Simulation summary

When zinc aluminate spinel is calculated with r²SCAN, the net magnetic moment is 0.00 μB per formula unit.
We ran GGA-PBEsol on orthorhombic MnPt6Zn5 (Cmmm) (remark: not the ground state) and found that its net magnetic moment is 4.18 μB per formula unit.
We ran r2SCAN+rVV10 on hexagonal Rb3BaSbTe (P-6m2) and found that its net magnetic moment is 0.00 μB per formula unit.
When orthorhombic AlTi2O5 (Cmcm) is calculated with r²SCAN, the net magnetic moment is 1.00 μB per formula unit.